Simulation summary

At the r2SCAN level, Tl5BiF8 (R-3m) shows a Tl 6s PDOS per atom integrated over occupied states of 1.9, an occupied Tl 6s band center relative to the valence band maximum of -2.61 eV, a Tl 6p PDOS per atom integrated over occupied states of 0.5, an occupied Tl 6p band center relative to the valence band maximum of -2.86 eV, a Bi 6s PDOS per atom integrated over occupied states of 1.8 and an occupied Bi 6s band center relative to the valence band maximum of -7.67 eV.